Calculated properties

CaPtO3 [Cmcm] by r2SCAN with spin–orbit coupling -> intrinsic electron or hole concentration at 900 K 3.3e+16 per cm³
AgCu2PS4 [Pmn21] by r2SCAN with spin–orbit coupling -> intrinsic electron or hole concentration at 900 K 7.6e+15 per cm³
Sr2GaGeN [P21/m] by HSE06 with spin–orbit coupling -> intrinsic electron or hole concentration at 300 K 1.3e+15 per cm³, intrinsic electron or hole concentration at 600 K 4.9e+17 per cm³, intrinsic electron or hole concentration at 900 K 4.7e+18 per cm³
perovskite calcium hafnium sulfide by r2SCAN with spin–orbit coupling -> intrinsic electron or hole concentration at 900 K 1.7e+15 per cm³